Compound & Space group & Functional & Result \\
\hline
PbTiI6 & P-1 & r²SCAN+rVV10 & unit cell volume (Z = 2) 602.2 Å³; volume per atom 37.64 Å³ \\
RuBaAs & P4/nmm & HISS & unit cell volume 173.0 Å³; number of formula units Z 2; volume per atom 28.83 Å³ \\
Cu2O3 & R-3c & DFT (PBE) & unit cell volume (hexagonal axes, Z = 6) 293.1 Å³ \\
PtLaSiN & P4/nmm & DFT (PBEsol) & unit cell volume (Z = 2) 131.0 Å³; volume per atom 16.37 Å³ \\
Fe2ScSi2 & I4/mmm & DFT (PBE) & unit cell volume 139.7 Å³; number of formula units Z 2; volume per atom 13.97 Å³ \\
PtMn3 & Pm-3m & DFT (PBEsol) & unit cell volume 46.35 Å³; number of formula units Z 1; volume per atom 11.59 Å³ \\
spinel Rh2CuS4 & - & BLYP & unit cell volume (56 atoms) 1023 Å³; volume per atom 18.27 Å³ \\
AlGaScLuO6 & R3 & DFT (r2SCAN) & unit cell volume (hexagonal axes) 313.5 Å³; number of atoms in the cell 30 \\